{"formula": "TbCl2F", "sg": "C2/c", "xc": "r2SCAN meta-GGA", "b-axis electron effective mass [m_0]": 1.3, "electron effective mass m_e* at 4° from c [m_0]": 1.9, "m_e* (4° from a*) [m_0]": 4.5}
{"formula": "SrAg2O4", "sg": "I41/a", "xc": "r2SCAN meta-GGA", "in-plane electron effective mass m*_ab [m_0]": 2.2, "electron mass parallel to the c-axis [m_0]": 6.6}
{"formula": "KCeAuS₃", "sg": "Cmcm, no. 63", "xc": "r2SCAN+rVV10", "a-axis electron effective mass [m_0]": 17}
{"formula": "ordered Ga₁.₅Al₀.₅Br₃", "sg": "Cmc2₁, no. 36", "xc": "r2SCAN+rVV10", "b-axis electron effective mass [m_0]": 0.79, "a-axis electron effective mass [m_0]": 0.99, "electron mass parallel to the c-axis [m_0]": 1.4}
{"formula": "ordered Cs₁.₅Na₀.₅AuP", "sg": "Pm, no. 6", "xc": "r2SCAN+rVV10", "b-axis electron effective mass [m_0]": 0.34, "electron effective mass along [101̄] [m_0]": 0.62, "electron effective mass along [101] [m_0]": 0.77}
{"formula": "Sr₄P₂O", "sg": "Cmce, no. 64", "xc": "r2SCAN+rVV10", "a-axis electron effective mass [m_0]": 0.27, "electron mass parallel to the c-axis [m_0]": 0.27, "b-axis electron effective mass [m_0]": 1.0}
{"formula": "BaMgH₄", "sg": "Cmcm, no. 63", "xc": "r2SCAN meta-GGA", "b-axis electron effective mass [m_0]": 0.68, "a-axis electron effective mass [m_0]": 0.83, "electron mass parallel to the c-axis [m_0]": 0.92}
{"formula": "BaAgScSe₃", "sg": "Pnma, no. 62", "xc": "r2SCAN+rVV10", "b-axis electron effective mass [m_0]": 0.41, "a-axis electron effective mass [m_0]": 1.2, "electron mass parallel to the c-axis [m_0]": 6.1}
{"formula": "Ag₃CoF₆", "sg": "P2₁/c, no. 14", "xc": "r2SCAN+U", "a-axis electron effective mass [m_0]": 50}
{"formula": "C7H9NO3", "sg": "P212121", "xc": "r2SCAN+rVV10", "a-axis electron effective mass [m_0]": 20, "electron mass parallel to the c-axis [m_0]": 39}
{"formula": "Sr5P8", "sg": "C2/m", "xc": "r2SCAN+rVV10", "b-axis electron effective mass [m_0]": 0.46, "effective mass of electrons at an angle of 16° to [101] [m_0]": 0.55, "effective mass of electrons at an angle of 11° to [101̄] [m_0]": 1.3}
{"formula": "ordered BaTe₀.₅Se₀.₅", "sg": "R3̄m, no. 166", "xc": "r2SCAN+rVV10", "in-plane electron effective mass m*_ab [m_0]": 0.40, "electron mass parallel to the c-axis [m_0]": 0.41}
{"formula": "Ba₂Zr₆BBr₁₇", "sg": "I4/m, no. 87", "xc": "r2SCAN+rVV10", "in-plane electron effective mass m*_ab [m_0]": 2.0, "electron mass parallel to the c-axis [m_0]": 8.9}
{"formula": "Ag₂ZnAuF₆", "sg": "P1̄, no. 2", "xc": "r2SCAN meta-GGA", "effective mass of electrons at an angle of 15° to [101̄] [m_0]": 1.4, "effective mass of electrons at an angle of 8° to [101] [m_0]": 8.6}
{"formula": "C₁₂H₁₂ErNaO₁₂", "sg": "C222₁, no. 20", "xc": "r2SCAN+rVV10", "electron mass parallel to the c-axis [m_0]": 1.9, "a-axis electron effective mass [m_0]": 3.1}
{"formula": "Tl2TmNpSe4", "sg": "P2/m", "xc": "r2SCAN+rVV10", "b-axis electron effective mass [m_0]": 0.30, "effective mass of electrons at an angle of 2° to [101̄] [m_0]": 1.4, "effective mass of electrons at an angle of 5° to [101] [m_0]": 1.9}
{"formula": "NaLuPdO₃", "sg": "C2/m, no. 12", "xc": "r2SCAN meta-GGA", "b-axis electron effective mass [m_0]": 0.19, "a-axis electron effective mass [m_0]": 9.8}
{"formula": "C₁₁H₁₆O₆", "sg": "P2₁, no. 4", "xc": "r2SCAN+rVV10", "b-axis electron effective mass [m_0]": 2.1, "a-axis electron effective mass [m_0]": 2.1}
{"formula": "LiAgZn₂F₆", "sg": "C2/c, no. 15", "xc": "r2SCAN meta-GGA", "b-axis electron effective mass [m_0]": 0.56, "electron effective mass perpendicular to that direction [m_0]": 0.58}
{"formula": "K4Pd(PO4)2", "sg": "C2/m", "xc": "r2SCAN meta-GGA", "effective mass of electrons at an angle of 23° to [101] [m_0]": 6.8, "b-axis electron effective mass [m_0]": 26}
{"formula": "LiCePO", "sg": "P4/nmm", "xc": "r2SCAN meta-GGA", "in-plane electron effective mass m*_ab [m_0]": 16, "electron mass parallel to the c-axis [m_0]": 20}
{"formula": "C₁₀H₇Cl₂NO", "sg": "P1̄, no. 2", "xc": "r2SCAN+rVV10", "effective electron mass at 8° to the ab-plane normal [m_0]": 5.5, "effective mass of electrons at an angle of 8° to [110] [m_0]": 14, "effective mass of electrons at an angle of 10° to [11̄0] [m_0]": 24}
{"formula": "Rb₂Mn₂InCl₇", "sg": "I4/mmm, no. 139", "xc": "r2SCAN+U+rVV10", "in-plane electron effective mass m*_ab [m_0]": 1.0, "electron mass parallel to the c-axis [m_0]": 1.9}
{"formula": "ordered RbGa₀.₅Al₀.₅Se₂", "sg": "Fddd, no. 70", "xc": "r2SCAN+rVV10", "a-axis electron effective mass [m_0]": 0.41, "b-axis electron effective mass [m_0]": 0.77, "electron mass parallel to the c-axis [m_0]": 1.2}
{"formula": "Sr₂PbS₃", "sg": "Immm, no. 71", "xc": "r2SCAN+rVV10", "b-axis electron effective mass [m_0]": 0.097, "a-axis electron effective mass [m_0]": 1.9, "electron mass parallel to the c-axis [m_0]": 3.6}
{"formula": "NaLiPaBr6", "sg": "P-31c", "xc": "r2SCAN+rVV10", "in-plane electron effective mass m*_ab [m_0]": 42, "electron mass parallel to the c-axis [m_0]": 43}
{"formula": "C₃₂H₃₀Cl₂N₆Pd", "sg": "C2, no. 5", "xc": "r2SCAN+rVV10", "electron effective mass m_e* at 9° from c [m_0]": 4.5, "b-axis electron effective mass [m_0]": 12, "m_e* (9° from a*) [m_0]": 20}
{"formula": "CaLa2NpN4", "sg": "Fmm2", "xc": "r2SCAN meta-GGA", "electron mass parallel to the c-axis [m_0]": 0.49, "a-axis electron effective mass [m_0]": 0.55, "b-axis electron effective mass [m_0]": 6.6}
{"formula": "SnTa(PO4)3", "sg": "R3c", "xc": "r2SCAN meta-GGA", "in-plane electron effective mass m*_ab [m_0]": 2.7, "electron mass parallel to the c-axis [m_0]": 2.5}
{"formula": "Ba2BiAlTe5", "sg": "Cmc21", "xc": "r2SCAN+rVV10", "a-axis electron effective mass [m_0]": 0.15, "electron mass parallel to the c-axis [m_0]": 0.61, "b-axis electron effective mass [m_0]": 1.2}
{"formula": "(CS₂)(S₁₂)", "sg": "R3̄m, no. 166", "xc": "r2SCAN+rVV10", "in-plane electron effective mass m*_ab [m_0]": 0.59, "electron mass parallel to the c-axis [m_0]": 1.1}
{"formula": "Ba₂MgAs₂", "sg": "P2₁/c, no. 14", "xc": "r2SCAN+rVV10", "effective mass of electrons at an angle of 2° to [101̄] [m_0]": 0.53, "effective mass of electrons at an angle of 13° to [101] [m_0]": 1.9, "b-axis electron effective mass [m_0]": 3.2}